Computed values

Mg4Pd2PtAg [R-3m] / r2SCAN meta-GGA / electronic density of states at the Fermi level N(E_F) 0.31 per eV per atom
Y5AlSi5 [Cmcm] / r2SCAN meta-GGA / optical absorption per unit volume of a small spherical particle in water between 400 and 700 nm 13 μm²/μm³ / optical absorption per unit volume of a small spherical particle in water between 700 and 1350 nm 6.0 μm²/μm³
K3SrMg2Cl9 [P-3m1] / r2SCAN+rVV10 / EFG tensor eigenvalue V_zz for Sr -4.08 ×10²¹ V/m² / EFG asymmetry (Sr) 0.00 / magnitude of e²qQ/h at the Sr site 30.1 MHz / highest Sr NQR frequency 5.02 MHz / EFG tensor eigenvalue V_zz for Mg 0.077 ×10²¹ V/m² / EFG asymmetry (Mg) 0.00
CrRh3O6 [Pc] / HSE06 hybrid DFT / computed min. direct gap 2.89 eV
BeCdSn2As4 [I-4] / r2SCAN+rVV10 and r2SCAN / average LO phonon energy 27 meV
MgSnO3 [P21/m], -0.8% strain applied along the [010] axis / rigid-ion Morse (force field) / lowest Γ-point phonon frequency excluding acoustic modes (imaginary reported as negative) 95.58 cm-1
Rb4La3CeS8 [R-3m] / HSE06 hybrid DFT / computed electronic band gap 3.07 eV
SrPd2SiP [I4mm] / DFT (PBEsol) / E_form -0.88 eV/atom
Na2Mn2CrO6 [C2] / r2SCAN+U / average spin moment m_s per Cr site including the moments it induces 3 μ_B
KMnPO4 [P-1] / r2SCAN+U / elastic stiffness C45 -5.7 GPa / elastic stiffness C46 -0.5 GPa / elastic stiffness C56 -0.8 GPa
Ru2Co2Ag [I4mm], with the lattice vectors of Ru2Co2Cu / MGGAC / magnetic moment per atom 0.76 μB/atom
HoAu3 [Pmmn] / r2SCAN meta-GGA / imaginary part of the dielectric constant due to interband transitions at 3 eV 6.9 / imaginary part of the dielectric constant due to interband transitions at 5 eV 7.2